Calculated properties

formula & space group & case & functional & remark & result \\
\hline
SnIn$_{2}$ZnP$_{4}$ & I$\bar{4}$2m & electrons & r2SCAN + spin-orbit coupling & - & peak thermoelectric power factor per relaxation time at 300 K 4.0 ×10¹⁰ W/(m K² s); peak thermoelectric power factor per relaxation time at 600 K 16 ×10¹⁰ W/(m K² s); peak thermoelectric power factor per relaxation time at 900 K 38 ×10¹⁰ W/(m K² s) \\
beta-K$_{2}$Te$_{2}$ & - & holes & HSE06 + spin-orbit coupling & - & peak thermoelectric power factor per relaxation time at 300 K 2.8 ×10¹⁰ W/(m K² s) \\
Ba3Zn3(TeO6)(PO4)2 & P321 & electrons & HSE06 + spin-orbit coupling & - & peak thermoelectric power factor per relaxation time at 300 K 2.9 ×10¹⁰ W/(m K² s); peak thermoelectric power factor per relaxation time at 600 K 7.7 ×10¹⁰ W/(m K² s); peak thermoelectric power factor per relaxation time at 900 K 13 ×10¹⁰ W/(m K² s) \\
TiPO$_{4}$F & C2/c & electrons & HSE06 + spin-orbit coupling & - & peak thermoelectric power factor per relaxation time at 300 K 13 ×10¹⁰ W/(m K² s); peak thermoelectric power factor per relaxation time at 600 K 23 ×10¹⁰ W/(m K² s); peak thermoelectric power factor per relaxation time at 900 K 26 ×10¹⁰ W/(m K² s) \\
MoK$_{2}$O$_{4}$ & C2/m & electrons & HSE06 + spin-orbit coupling & - & peak thermoelectric power factor per relaxation time at 300 K 7.3 ×10¹⁰ W/(m K² s); peak thermoelectric power factor per relaxation time at 600 K 11 ×10¹⁰ W/(m K² s); peak thermoelectric power factor per relaxation time at 900 K 11 ×10¹⁰ W/(m K² s) \\
SnHfS$_{3}$ & Pnma & electrons & r2SCAN + spin-orbit coupling & - & peak thermoelectric power factor per relaxation time at 300 K 15 ×10¹⁰ W/(m K² s); peak thermoelectric power factor per relaxation time at 600 K 28 ×10¹⁰ W/(m K² s); peak thermoelectric power factor per relaxation time at 900 K 39 ×10¹⁰ W/(m K² s) \\
WMg$_{2}$O$_{5}$ & Cmcm & electrons & HSE06 + spin-orbit coupling & - & peak thermoelectric power factor per relaxation time at 300 K 5.4 ×10¹⁰ W/(m K² s); peak thermoelectric power factor per relaxation time at 600 K 13 ×10¹⁰ W/(m K² s); peak thermoelectric power factor per relaxation time at 900 K 20 ×10¹⁰ W/(m K² s) \\
GaSr$_{3}$N$_{3}$ & P6$_{3}$/m & electrons & r2SCAN + spin-orbit coupling & The undoped crystal's own electrons and holes change the coefficient by 10 μV/K or more up to 10¹⁸ per cm³ at 900 K, and the second set's often at heavier doping and lower temperature too. Those values hang on the gap, and on giving electrons and holes the same relaxation time. r2SCAN usually makes a gap too narrow. HSE06 gives these bands a gap of 1.43 eV & peak thermoelectric power factor per relaxation time at 300 K 2.1 ×10¹⁰ W/(m K² s); peak thermoelectric power factor per relaxation time at 600 K 5.7 ×10¹⁰ W/(m K² s); peak thermoelectric power factor per relaxation time at 900 K 10 ×10¹⁰ W/(m K² s) \\
LiMo$_{2}$O$_{9}$As & Pmmn & holes & HSE06 + spin-orbit coupling & - & peak thermoelectric power factor per relaxation time at 300 K 14 ×10¹⁰ W/(m K² s); peak thermoelectric power factor per relaxation time at 600 K 26 ×10¹⁰ W/(m K² s); peak thermoelectric power factor per relaxation time at 900 K 30 ×10¹⁰ W/(m K² s) \\
BaGa4O7 & C2/c & electrons & HSE06 + spin-orbit coupling & - & peak thermoelectric power factor per relaxation time at 300 K 2.6 ×10¹⁰ W/(m K² s); peak thermoelectric power factor per relaxation time at 600 K 7.1 ×10¹⁰ W/(m K² s); peak thermoelectric power factor per relaxation time at 900 K 13 ×10¹⁰ W/(m K² s) \\
KCd4As3 & R-3m & holes & r2SCAN + spin-orbit coupling & The undoped crystal's own electrons and holes change the coefficient by 10 μV/K or more up to 10¹⁹ per cm³ at 300 K, up to 10²⁰ at 600 K and up to 10²⁰ at 900 K, and the second set's often at heavier doping and lower temperature too. Those values, of which some even have their sign reversed, hang on the gap, and on giving electrons and holes the same relaxation time. r2SCAN usually makes a gap too narrow & (S²σ/τ)_max at T = 300 K subject to abs(S) ≥ 100 μV/K 3.6 ×10¹⁰ W/(m K² s); (S²σ/τ)_max at T = 600 K subject to abs(S) ≥ 100 μV/K 13 ×10¹⁰ W/(m K² s); (S²σ/τ)_max at T = 900 K subject to abs(S) ≥ 100 μV/K 26 ×10¹⁰ W/(m K² s) \\
Ag$_{2}$GeSiTe$_{4}$ & Fmm2 & electrons & HSE06 + spin-orbit coupling & - & (S²σ/τ)_max at T = 300 K subject to abs(S) ≥ 100 μV/K 2.2 ×10¹⁰ W/(m K² s) \\